First-principles data

optPBE-vdW predicts that Gd3GaC in Pm-3m has a ΔHf of -0.5 eV/atom.
r2SCAN with HSE06 band edges gives antisite barium on the gold sublattice in barium silver gold oxide (Ba4AgAuO6) in Cmcm, no. 63 (remark: further charges may be stable) a 0–0 transition energy for electron capture starting from charge state 0 of 1.97 eV, a reorganisation energy λ for electron capture by a centre of charge 0 of 0.46 eV, a ⟨ħω⟩ (e⁻ capture, initial q = 0) of 35 meV, a lower-bound Huang-Rhys factor for capture of an electron by the defect with charge 0 of 13.3 and a luminescence peak if a centre of charge 0 captures an electron radiatively of 1.51 eV.
PBEsol+SOC predicts that ruthenium aluminum germanide (Ru4Al3Ge) in P4/mmm, no. 123 (on the lattice of Fe4Al3Ge) has a D(E) averaged from about 0.2 eV below to about 0.2 eV above EF of 0.547 states/eV per atom.
r2SCAN+rVV10 predicts that YIr2(111)/SrAl4O7(100) (remark: this method failed a lab check: work of separation) has an ideal work of separation (W_sep) of 2.00 J/m^2.
r2SCAN with HSE06 band edges gives fluorine replacing oxygen in Sr6CaZr(BO3)6 in R-3, no. 148 (site 18f at 0.01 0.26 0.19, in the growth that favours it most) (remark: further charges may be stable) a defect formation energy at mid-gap of 0.48 eV.
r2SCAN gives bismuth gallium tin oxide (BiGaSnO5) in C2/c, no. 15 a calculated smallest direct gap of 2.43 eV and a calculated Eg (with SOC) of 2.04 eV.
r2SCAN predicts that NaAcP2S6 in P-1 has an electron effective mass for density of states calculations of 1.1 m₀, a NC (300 K) of 2.9e+19 cm⁻³, a splitting between the lowest and second-lowest conduction bands of 0.21 eV, a hole effective mass mp* of 2.6 m₀, a hole density-of-states effective mass of 4.0 m₀ and a hole effective density of states (Nv) at room temperature of 2e+20 cm⁻³.
PET-OMat-S (machine-learned potential) gives intermetallic Fe5Zn in P4/mmm, no. 123 a lowest Γ-point phonon frequency excluding acoustic modes (imaginary reported as negative) of 122.3 cm-1.